Within r2SCAN+DMFT at 600 K with a fixed double counting, Co₈Fe₇Hf [Pm-3m, #221] (double counting: fixed, bands: r2scan, kelvin: 600) is found to have a magnetic ions' share of the states at the poorer edge of the gap by DMFT, taken as 0 if there is no gap or a wide band sets it of 0.00 % and a mean lasting moment of the Fe atoms by DMFT of 2.40 μB.
Within PBEsol+DMFT at 600 K with J = 0.72 eV and a fixed double counting, CoCrLuSi₂ [P4/nmm, #129] (j: 0.72, double counting: fixed, bands: pbesol, kelvin: 600) is found to have a magnetic ions' share of the states at the poorer edge of the gap by DMFT, taken as 0 if there is no gap or a wide band sets it of 0.00 %.